HSE06 run on Bi4Au3La3 in I-43d, Au 4f7/2 core level finished: binding energy with respect to the top of the valence band = 83.54 eV
OFR2 run on Pt2YGe2 in I4/mmm finished: formation energy per atom = -0.82 eV per atom
r²SCAN+rVV10 shifted to the HSE06 gap run on Rb4P21I in Cmcm finished: computed absorption onset energy minus bandgap = 0.56 eV, direct optical absorption onset E_onset at 10 μm⁻¹ = 3.29 eV, absorption coefficient at 589 nm from direct transitions = 0.081 per μm, theoretical maximum power conversion efficiency of a 0.5 μm thick solar cell from direct absorption = 12.0 %
r²SCAN+rVV10 run on CuPO4 in Cc finished: electron effective mass in a direction tilted 6 degrees from the a axis = 0.97 m₀, effective electron mass at 6° to the ab-plane normal = 6.5 m₀, electron effective mass along [010] = 32 m₀